Calculated properties

PBEsol+DMFT run on V4Fe in I4/m, at 6 GPa finished: γ = 12.210 mJ/(mol K²)
PBEsol+DMFT run on MoO6RbSe in P312, #149 finished: γ = 5.031 mJ/(mol K²)
PBEsol+DMFT run on RuB in P-6m2 finished: γ = 1.370 mJ/(mol K²)
PBEsol+DMFT run on AgPd4Sn in C2/m, #12 finished: γ = 4.866 mJ/(mol K²)
PBEsol+DMFT run on SrRh2As2 in I4/mmm, (100) surface, 4.0 Å film finished: γ = 17.730 mJ/(mol K²)
PBEsol+DMFT run on CaCo2P2 in I4/mmm, #139 finished: γ = 24.795 mJ/(mol K²)
PBEsol+DMFT run on B20 chromium monogermanide (CrGe) in P2_13, #198 finished: γ = 13.138 mJ/(mol K²)
PBEsol+DMFT run on B2 CoGa, +6.75% shear strain between [001] and [110] finished: γ = 3.736 mJ/(mol K²)